[HSEsol] NiPtAl2 (I-4m2): cell volume V (8 atoms) = 103.4 Å³, volume per atom = 12.93 Å³